Crystal, Symmetry, System, experimental value, Functional, Remark, Result
Ca2RhZn6, P-3m1, -, -, DFT (r2SCAN), -, electric field gradient Vzz at Zn -3.78 ×10²¹ V/m²; asymmetry parameter η of the Zn EFG tensor 0.31; absolute value of the nuclear quadrupole coupling constant of zinc 11.1 MHz; highest-frequency Zn NQR line 3.28 MHz
Sn4Te3Se, P2/c, -, -, r²SCAN+rVV10, -, tin 5s occupation number per atom 1.9; EF-referenced center of mass of the occupied Sn 5s partial DOS -6.66 eV; tin 5p occupation number per atom 1.9; tellurium 5s occupation number per atom 1.8; EF-referenced center of mass of the occupied Te 5s partial DOS -11.87 eV; tellurium 5p occupation number per atom 4.3
MnAl2Br2Cl6, C2/m, -, -, r²SCAN+U+rVV10, -, bulk modulus B0 10 GPa
rhombohedral graphite (C), R-3m, under 3 GPa, "C (diamond, Fd-3m) at ambient pressure: highest zone-centre phonon = 1332.3 cm⁻¹ (Raman)", r²SCAN+rVV10, "doubtful: the k-mesh, or the interpolation on it, may be too coarse; without LO-TO splitting", highest Γ-point phonon frequency 1600 cm^-1
YCu5Al7, Imm2, -, -, DFT (r2SCAN), -, average Bader charge of Y 1.51 e; average Bader charge of Cu -1.29 e; average Bader charge of Al 0.71 e
VIrRhCo, Pmmm, under 2 GPa, -, r²SCAN+rVV10, -, volume 12.5 Å³/atom
La5ZnSi2, I4/mcm, -, -, DFT (r2SCAN), -, C11 86.4 GPa; C12 35.1 GPa; C13 32.4 GPa; C33 44.9 GPa; C44 21.4 GPa; C66 22.9 GPa
Zr9S2, I41/amd, "(001) surface, ending in 2 Zr over 2 Zr and Zr", -, DFT (r2SCAN), -, work function φ 3.64 eV
C15H12AgF3N4O3S, P-1, -, -, r²SCAN+rVV10, -, volume 11.0 Å³/atom
LaB6(111) [Pm-3m]/TaN(10-10) [P-62m] interface, -, -, -, r²SCAN+rVV10, -, interface separation energy 3.45 J/m2; shortest interatomic distance across the interface 1.59 Å
Y6BiP2Se3, C2/m, -, -, r²SCAN+rVV10, -, closest Y–P contact distance 2.77 Å; closest Y–Se contact distance 2.83 Å; closest Y–Bi contact distance 3.00 Å
TiMn3Rh4, P4/mmm, -, -, DFT (r2SCAN), -, electric field gradient Vzz at Ti 1.46 ×10²¹ V/m²; asymmetry parameter η of the Ti EFG tensor 0.00; absolute value of the nuclear quadrupole coupling constant of titanium 8.71 MHz; highest-frequency Ti NQR line 1.87 MHz